| Formula | Symmetry | System | Theory | Remark | Result |
|---|---|---|---|---|---|
| Co6CrW4Si | R-3m, #166 | - | r2SCAN | - | mass density 13.60 g/cm3; formation energy ΔE_cp relative to the most competing phases 87 meV atom⁻¹; atomization energy per atom 5.72 eV atom⁻¹; electronic density of states at the Fermi level N(E_F) 0.64 per eV per atom |
| Zn2Au3Ag2 | Immm, #71 | - | r2SCAN | - | DOS at the Fermi level 0.27 per eV per atom |
| Y4Sr2Sb3N2 | I4/mmm, #139 | - | r2SCAN+rVV10 | - | interband ε_2 at 0.5 eV 5.6; interband ε_2 at 0.75 eV 6.5; interband ε_2 at 1 eV 4.8; interband ε_2 at 1.25 eV 4.5; interband ε_2 at 1.5 eV 5.5; interband ε_2 at 2 eV 6.0 |
| Hg2GeSiAs4 | I-4, #82 | V_As | r2SCAN+rVV10 with HSE06 band edges | further charges may be stable | number of unpaired electrons (q = 0) 1; number of unpaired electrons (q = -1) 0.00 |